DFT results

Calculations on calcium indium phosphide (Ca11InP9) (Iba2) with r²SCAN yield an electron density-of-states effective mass of 3.7 m_e, a conduction-band effective DOS at 300 K of 1.8e+20 cm^-3, an energy separation to the next conduction band of 0.08 eV, a m_h* of 0.55 m_e, a hole DOS effective mass of 0.63 m_e and an effective density of states in the valence band at 300 K of 1.3e+19 cm^-3. With r²SCAN, we obtain for Ga4GeS7 (Pc) an electron density-of-states effective mass of 0.49 m_e, a conduction-band effective DOS at 300 K of 8.5e+18 cm^-3, an energy separation to the next conduction band of 0.07 eV, a m_h* of 2.8 m_e, a hole DOS effective mass of 4.1 m_e and an effective density of states in the valence band at 300 K of 2.1e+20 cm^-3. Calculations on C6H2Br2ClF (P21/c) with r2SCAN+rVV10 yield an electron density-of-states effective mass of 4.9 m_e, a conduction-band effective DOS at 300 K of 2.7e+20 cm^-3, an energy separation to the next conduction band of 0.00 eV, a m_h* of 4.9 m_e, a hole DOS effective mass of 8.5 m_e and an effective density of states in the valence band at 300 K of 6.2e+20 cm^-3. Calculations on MgZnSeS (P3m1) with r²SCAN yield an electron density-of-states effective mass of 0.21 m_e, a conduction-band effective DOS at 300 K of 2.4e+18 cm^-3, an energy separation to the next conduction band of 2.26 eV, a m_h* of 1.5 m_e, a hole DOS effective mass of 2.8 m_e and an effective density of states in the valence band at 300 K of 1.2e+20 cm^-3. Calculations on sodium thallium plutonium selenide (NaTl3Pu2Se6) (C2/m) with r2SCAN+rVV10 yield an electron density-of-states effective mass of 11 m_e, a conduction-band effective DOS at 300 K of 9.7e+20 cm^-3, an energy difference from the first conduction band to the next with the same spin of 0.05 eV, a m_h* of 1.6 m_e, a hole DOS effective mass of 2.1 m_e and an effective density of states in the valence band at 300 K of 7.4e+19 cm^-3. With r²SCAN, we obtain for BaHfS3 (P4/mbm) an electron density-of-states effective mass of 0.77 m_e, a conduction-band effective DOS at 300 K of 1.7e+19 cm^-3, an energy separation to the next conduction band of 0.00 eV, a m_h* of 0.81 m_e, a hole DOS effective mass of 1.6 m_e and an effective density of states in the valence band at 300 K of 5e+19 cm^-3. Calculations on syngenite (K2Ca(SO4)2·H2O) with r²SCAN yield an electron density-of-states effective mass of 0.55 m_e, a conduction-band effective DOS at 300 K of 1e+19 cm^-3, an energy separation to the next conduction band of 1.49 eV, a m_h* of 26 m_e, a hole DOS effective mass of 14 m_e and an effective density of states in the valence band at 300 K of 1.4e+21 cm^-3. With r²SCAN, we obtain for lithium chromium oxide (Li4CrO5) (C2/c) an electron density-of-states effective mass of 14 m_e, a conduction-band effective DOS at 300 K of 1.3e+21 cm^-3, an energy separation to the next conduction band of 0.00 eV, a m_h* of 2.7 m_e, a hole DOS effective mass of 5.6 m_e and an effective density of states in the valence band at 300 K of 3.4e+20 cm^-3. Calculations on KMnVBr6 (C2/c) with r2SCAN+U+rVV10 yield an electron density-of-states effective mass of 5.3 m_e, a conduction-band effective DOS at 300 K of 3.1e+20 cm^-3, an energy difference from the first conduction band to the next with the same spin of 0.00 eV, a spin splitting between the conduction band edges of 1.29 eV, a m_h* of 7.2 m_e and a hole DOS effective mass of 5.5 m_e. With r2SCAN+rVV10, we obtain for C6H13ClN2 (Cmc21) an electron density-of-states effective mass of 2.2 m_e, a conduction-band effective DOS at 300 K of 8.4e+19 cm^-3, an energy separation to the next conduction band of 0.18 eV, a m_h* of 19 m_e, a hole DOS effective mass of 18 m_e and an effective density of states in the valence band at 300 K of 1.8e+21 cm^-3. With r²SCAN, we obtain for RbAl(SeO3)(SeO4) (R-3m) an electron density-of-states effective mass of 1.1 m_e, a conduction-band effective DOS at 300 K of 2.7e+19 cm^-3, an energy separation to the next conduction band of 0.22 eV, a m_h* of 2.1 m_e, a hole DOS effective mass of 3.5 m_e and an effective density of states in the valence band at 300 K of 1.6e+20 cm^-3. Calculations on RaPtPoO6 (P312) with r²SCAN yield an electron density-of-states effective mass of 1.2 m_e, a conduction-band effective DOS at 300 K of 3.1e+19 cm^-3, an energy separation to the next conduction band of 2.01 eV, a m_h* of 3.2 m_e, a hole DOS effective mass of 6.1 m_e and an effective density of states in the valence band at 300 K of 3.8e+20 cm^-3. Calculations on Rb2YPuO6 (Fm-3m) with r²SCAN yield an electron density-of-states effective mass of 20 m_e, a conduction-band effective DOS at 300 K of 2.3e+21 cm^-3, an energy difference from the first conduction band to the next with the same spin of 0.00 eV, a m_h* of 6.7 m_e, a hole DOS effective mass of 31 m_e and an effective density of states in the valence band at 300 K of 4.4e+21 cm^-3. With r2SCAN+rVV10, we obtain for cerium scandium bromide (CeScBr6) (P-31m) an electron density-of-states effective mass of 12 m_e, a conduction-band effective DOS at 300 K of 1.1e+21 cm^-3, an energy difference from the first conduction band to the next with the same spin of 0.14 eV, a spin splitting between the conduction band edges of 0.24 eV, a hole DOS effective mass of 17 m_e and an effective density of states in the valence band at 300 K of 1.8e+21 cm^-3. With r2SCAN+U, we obtain for manganese indium gallium oxide (Mn2InGaO6) (R3) an electron density-of-states effective mass of 3.1 m_e, a conduction-band effective DOS at 300 K of 1.4e+20 cm^-3, an energy difference from the first conduction band to the next with the same spin of 0.42 eV, a spin splitting between the conduction band edges of 1.24 eV, a m_h* of 1.5 m_e and a hole DOS effective mass of 2.5 m_e. With r2SCAN+rVV10, we obtain for C5H4CuN2O4 (P21/c) an electron density-of-states effective mass of 29 m_e, a conduction-band effective DOS at 300 K of 4e+21 cm^-3, an energy difference from the first conduction band to the next with the same spin of 0.00 eV, a m_h* of 2.9 m_e, an in-plane hole effective mass m*_h,∥ of 1.9 m_e and a hole DOS effective mass of 3.9 m_e. With r²SCAN, we obtain for mercury zinc palladium fluoride (HgZnPdF6) (P-31c) an electron density-of-states effective mass of 0.48 m_e, a conduction-band effective DOS at 300 K of 8.3e+18 cm^-3, an energy difference from the first conduction band to the next with the same spin of 0.69 eV, a m_h* of 14 m_e, a hole DOS effective mass of 15 m_e and an effective density of states in the valence band at 300 K of 1.4e+21 cm^-3. With r²SCAN, we obtain for radium europium bismuth oxide (Ra2EuBiO6) (C2/m) an electron density-of-states effective mass of 5.2 m_e, a conduction-band effective DOS at 300 K of 3e+20 cm^-3, an energy difference from the first conduction band to the next with the same spin of 0.10 eV, a m_h* of 2.1 m_e, a hole DOS effective mass of 2.8 m_e and an effective density of states in the valence band at 300 K of 1.2e+20 cm^-3. Calculations on YSb3S6 (P21/m) with r2SCAN+rVV10 yield an electron density-of-states effective mass of 1.1 m_e, a conduction-band effective DOS at 300 K of 2.9e+19 cm^-3, an energy separation to the next conduction band of 0.40 eV, a m_h* of 1.1 m_e, a hole DOS effective mass of 1.6 m_e and an effective density of states in the valence band at 300 K of 5.3e+19 cm^-3. With r2SCAN+U, we obtain for montroseite VO(OH) an electron density-of-states effective mass of 4.2 m_e, a conduction-band effective DOS at 300 K of 2.1e+20 cm^-3, an energy difference from the first conduction band to the next with the same spin of 0.00 eV, a spin splitting between the conduction band edges of 1.39 eV, a m_h* of 3.1 m_e and a hole DOS effective mass of 3.4 m_e. Calculations on calcium manganese telluride (Ca2MnTe3) (Cmcm) with r2SCAN+rVV10 yield an electron density-of-states effective mass of 0.60 m_e, a conduction-band effective DOS at 300 K of 1.2e+19 cm^-3, an energy difference from the first conduction band to the next with the same spin of 0.24 eV, a m_h* of 2.9 m_e, a hole DOS effective mass of 4.7 m_e and an effective density of states in the valence band at 300 K of 2.5e+20 cm^-3. Calculations on Sr(NO3)2 (Fdd2) with r²SCAN yield an electron density-of-states effective mass of 6.1 m_e, a conduction-band effective DOS at 300 K of 3.8e+20 cm^-3, an energy separation to the next conduction band of 0.00 eV, a m_h* of 18 m_e, a hole DOS effective mass of 17 m_e and an effective density of states in the valence band at 300 K of 1.8e+21 cm^-3. With r2SCAN+U, we obtain for magnesium iron tin oxide (MgFe2SnO6) (R3) an electron density-of-states effective mass of 7.7 m_e, a conduction-band effective DOS at 300 K of 5.4e+20 cm^-3, an energy difference from the first conduction band to the next with the same spin of 0.04 eV, a spin splitting between the conduction band edges of 0.03 eV, a m_h* of 2.9 m_e and a hole DOS effective mass of 3.2 m_e. With r²SCAN, we obtain for cesium sodium magnesium oxide (CsNaMgO2) (C2/c) an electron density-of-states effective mass of 0.35 m_e, a conduction-band effective DOS at 300 K of 5.3e+18 cm^-3, an energy separation to the next conduction band of 1.15 eV, a m_h* of 4.6 m_e, a hole DOS effective mass of 9.3 m_e and an effective density of states in the valence band at 300 K of 7.2e+20 cm^-3. With r²SCAN, we obtain for Tl3Al13S21 (Cm) an electron density-of-states effective mass of 2.1 m_e, a conduction-band effective DOS at 300 K of 7.7e+19 cm^-3, an energy separation to the next conduction band of 0.00 eV, a m_h* of 8.8 m_e, a hole DOS effective mass of 5.5 m_e and an effective density of states in the valence band at 300 K of 3.2e+20 cm^-3. Calculations on weberite-type Na2MgGaF7 with r²SCAN yield an electron density-of-states effective mass of 0.57 m_e, a conduction-band effective DOS at 300 K of 1.1e+19 cm^-3, an energy separation to the next conduction band of 2.65 eV, a m_h* of 5.8 m_e, a hole DOS effective mass of 9.3 m_e and an effective density of states in the valence band at 300 K of 7.1e+20 cm^-3. Calculations on Ba3In2(HPO3)6 (R-3) with r²SCAN yield an electron density-of-states effective mass of 1.0 m_e, a conduction-band effective DOS at 300 K of 2.5e+19 cm^-3, an energy separation to the next conduction band of 0.40 eV, a m_h* of 4.4 m_e, a hole DOS effective mass of 3.4 m_e and an effective density of states in the valence band at 300 K of 1.6e+20 cm^-3. Calculations on ZrOTe (P4/nmm) with r2SCAN+rVV10 yield an electron density-of-states effective mass of 3.0 m_e, a conduction-band effective DOS at 300 K of 1.3e+20 cm^-3, an energy separation to the next conduction band of 0.28 eV, a m_h* of 0.45 m_e, a hole DOS effective mass of 2.7 m_e and an effective density of states in the valence band at 300 K of 1.1e+20 cm^-3. With r2SCAN+rVV10, we obtain for elpasolite Cs2KGdCl6 an electron density-of-states effective mass of 25 m_e, a conduction-band effective DOS at 300 K of 3.1e+21 cm^-3, an energy difference from the first conduction band to the next with the same spin of 0.06 eV, a spin splitting between the conduction band edges of 0.95 eV, a m_h* of 3.1 m_e and a hole DOS effective mass of 11 m_e. With r²SCAN, we obtain for barium calcium aluminum oxide (BaCaAl4O8) (Imm2) an electron density-of-states effective mass of 0.42 m_e, a conduction-band effective DOS at 300 K of 6.9e+18 cm^-3, an energy separation to the next conduction band of 1.76 eV, a m_h* of 5.7 m_e, a hole DOS effective mass of 12 m_e and an effective density of states in the valence band at 300 K of 1.1e+21 cm^-3. With r²SCAN, we obtain for magnesium niobium nitride (Mg2NbN3) (Cmc21) an electron density-of-states effective mass of 1.3 m_e, a conduction-band effective DOS at 300 K of 3.7e+19 cm^-3, an energy separation to the next conduction band of 0.52 eV, a m_h* of 1.9 m_e, a hole DOS effective mass of 6.5 m_e and an effective density of states in the valence band at 300 K of 4.2e+20 cm^-3. Calculations on Bi4SeS5 (C2/m) with r2SCAN+rVV10 yield an electron density-of-states effective mass of 0.50 m_e, a conduction-band effective DOS at 300 K of 8.9e+18 cm^-3, an energy separation to the next conduction band of 0.32 eV, a m_h* of 1.0 m_e, a hole DOS effective mass of 1.6 m_e and an effective density of states in the valence band at 300 K of 5.3e+19 cm^-3.